DFT results

[r²SCAN] Pd₈ZnP₂ (palladium zinc phosphide) in C2/m, monoclinic: absorptive part of the interband relative permittivity at 3 eV = 10, absorptive part of the interband relative permittivity at 5 eV = 6.2
[r2SCAN+U] V₂O₃F in Amm2, orthorhombic: energy above hull (E_hull) = 3 meV/atom, ρ = 4.44 g cm⁻³; vs experimental value: V2O3F (rutile, P42/mnm): density = 4.57 g/cm³ (X-ray density, X-ray cell)